Calculated properties

When alpha-V2O5 [Pmmn] is calculated with optB88-vdW, the cell volume is 177.4 Å³ and the number of atoms in the cell is 14.
We ran PET-OMAD-S (machine-learned potential) on monoclinic Al6 Cu2 Rh1 [P2/m, monoclinic] and found that its unit cell volume (9 atoms) is 144.7 Å³ and its volume per atom is 16.08 Å³.
We ran r2SCAN on tetragonal Co9 Mn1 V2 [P4/mmm, tetragonal] and found that its unit cell volume is 134.4 Å³ and its number of atoms in the cell is 12.
We ran vdW-DF3-opt2 on trigonal Ga2 Mg2 S4 Se1 [P$\bar{3}$m1, trigonal] and found that its cell volume (Z = 1) is 187.0 Å³ and its volume per atom is 20.78 Å³.
When trigonal Be2 F8 K1 Tl3 [P$\bar{3}$m1, trigonal] is calculated with r2SCAN, the volume of the unit cell (Z = 1) is 230.6 Å³ and the volume per atom is 16.47 Å³.
When rhombohedral Mo3 Ni1 S14 W4 [R3, rhombohedral] is calculated with r2SCAN+rVV10, the unit cell volume (hexagonal axes) is 1157 Å³, the number of formula units Z is 3 and the volume per atom is 17.53 Å³.
When tetragonal Ba3 Fe3 O7 [P4/mmm, tetragonal] is calculated with r2SCAN+U, the conventional cell volume (Z = 1) is 191.9 Å³.
We ran Tersoff (force field) on wurtzite SiGe [P63mc] and found that its cell volume V is 85.09 Å³, its number of atoms in the cell is 4 and its volume per atom is 21.27 Å³.
When monoclinic Hg2 I1 In1 Se3 [P2$_1$, monoclinic] is calculated with r2SCAN+rVV10, the unit cell volume is 428.5 Å³ and the number of atoms in the cell is 14.
We ran PET-OMat-S (machine-learned potential) on hexagonal Ta$_5$Si$_3$ and found that its unit-cell volume (16 atoms) is 258.1 Å³.
We ran r2SCAN on hexagonal Ag1 Ge1 Ru2 [P6$_3$/mmc, hexagonal] and found that its cell volume (Z = 2) is 118.8 Å³.
When tetragonal Al2 In1 Ir3 [P4/mmm, tetragonal] is calculated with r2SCAN, the unit cell volume is 87.32 Å³, the number of atoms in the cell is 6 and the volume per atom is 14.55 Å³.
When orthorhombic Ag2 Ge1 S3 [Cmc2$_1$, orthorhombic] is calculated with r2SCAN, the cell volume V is 536.7 Å³ and the number of atoms in the cell is 24.
When orthorhombic Au1 Na1 Se1 [Cmme, orthorhombic] is calculated with PBEsol, the unit cell volume is 309.4 Å³, the number of formula units Z is 4 and the volume per atom is 25.78 Å³.
When rhombohedral Cu1 Ti1 [R$\bar{3}$m, rhombohedral] is calculated with LDA, the unit-cell volume (hexagonal axes) is 79.45 Å³ and the number of atoms in the cell is 6.
When paramelaconite (Cu$_4$O$_3$) is calculated with LAK, the unit cell volume (28 atoms) is 348.9 Å³.
We ran PET-MAD-S 1.6 (machine-learned potential) on monoclinic C4 Hf1 Mo1 Nb2 [C2/m, monoclinic] and found that its cell volume V is 179.9 Å³, its number of formula units Z is 2 and its volume per atom is 11.25 Å³.
We ran r2SCAN+rVV10 on cubic La2 Mg1 Te4 [Fd$\bar{3}$m, cubic] and found that its cell volume V is 2160 Å³, its number of atoms in the cell is 56 and its volume per atom is 38.57 Å³.
When orthorhombic Ge1 Mg1 N2 [Ima2, orthorhombic] is calculated with PBE, the unit cell volume is 220.3 Å³ and the number of atoms in the cell is 16.
We ran BEEF-vdW on cubic B6 Nd1 [Pm$\bar{3}$m, cubic] and found that its cell volume V is 70.63 Å³ and its number of formula units Z is 1.
We ran PBE on ScGa2AlN4 [Pm] and found that its unit cell volume is 97.42 Å³, its number of atoms in the cell is 8 and its volume per atom is 12.18 Å³.
We ran PBEsol on tetragonal Cu1 Mg1 [P4mm, tetragonal] and found that its cell volume is 93.36 Å³ and its number of atoms in the cell is 6.
When rhombohedral B1 In1 N2 [R3m, rhombohedral] is calculated with PBEsol, the conventional cell volume (hexagonal axes, Z = 3) is 124.4 Å³.
We ran MACE-MPA-0 (machine-learned potential) on 3R-AgGaO$_2$ and found that its cell volume V (hexagonal axes, 12 atoms) is 150.7 Å³ and its volume per atom is 12.56 Å³.